First-principles data

Experiment gives CdSiAs2 (I-42d) a standard entropy of 150.8 J/(mol K). Within PET-OMAD, harmonic (on a structure that the potential relaxed and DFT didn't), CdSiAs2 [I-42d] is found to have an edge ratio ν_high/ν_low of the lowest-lying vibrational band gap predicted by an ML potential (1 for a gapless spectrum) of 1.62, a zero-point vibrational energy (ZPVE) from a machine-learning interatomic potential of 35.7 meV atom⁻¹, a harmonic lattice entropy at 298 K from ML force field phonons of 134.8 J/(mol K) and a MLIP harmonic CV(298 K) of 91.2 J/(mol K).
Measurements on AlN (P63mc) find a standard entropy of 5 cal/(mol K) (298 K) and a heat capacity of 30.4 J/(mol K). AlN [Fm-3m] was studied in r2SCAN, harmonic, where its r2SCAN first phonon gap ω_top/ω_bottom (no gap = 1) equals 1, its DFT-r2SCAN zero point energy equals 93.0 meV atom⁻¹, its DFT (r2SCAN) vibrational entropy at T = 298 K equals 20.0 J/(mol K) and its harmonic vibrational heat capacity at 298 K calculated with r2SCAN equals 31.4 J/(mol K).
Within r2SCAN, harmonic, MoTc2Ge [Fm-3m] (at: X) is found to have a r2SCAN first phonon gap ω_top/ω_bottom (no gap = 1) of 1, a DFT-r2SCAN zero point energy of 31.4 meV atom⁻¹, a DFT (r2SCAN) vibrational entropy at T = 298 K of 130.0 J/(mol K) and a r2SCAN ω_min(X) (negative if imaginary) of 58 cm-1.
YbU2ON2 [I4/mmm] was studied in PBEsol, quasi-harmonic to first order, at constant pressure, with the electrons' part, if any, where its Cp at 300 K (PBEsol) equals 136.8 J/(mol K).